Calculated properties

## A15 W(100) on top of t-HfO2(001)
r2SCAN+rVV10 results
shortest distance across: 1.98 Å
interface dipole: 0.740 eV

## LaCoPN (P4/nmm)
r²SCAN results
mean Bader basin volume (La): 19.1 Å³
mean Bader basin volume (Co): 11.4 Å³
mean Bader basin volume (P): 12.7 Å³
mean Bader basin volume (N): 14.7 Å³